Simulation summary

1. Bi₄Cu₂Mg₂Ba₃ (space group P3̄m1, no. 164): SevenNet-l3i5+D3(BJ) (machine-learned potential) unit cell volume 346.7 Å³, number of atoms in the cell 11, volume per atom 31.52 Å³
2. ZnCaSr₃Ba (space group I4/mmm, no. 139): r²SCAN+SOC unit cell volume (Z = 4) 1107 Å³